Simulation summary

CaAu4Cd2 (space group I4/mmm) was studied in PBEsol + SOC, where its relative increase in electrical resistivity with temperature at 300 K equals 0.34 % per K, its electrical resistivity at 77 K equals 2.9 μΩ·cm, its 8 nm wire resistivity at 300 K along the best of three axes equals 30 μΩ·cm, its current-weighted average electron MFP ⟨ℓ⟩ at 300 K equals 13 nm, its Drude relaxation time at 300 K equals 14 fs and its electron thermal conductivity k_e at 300 K (WF law) equals 54 W/m·K.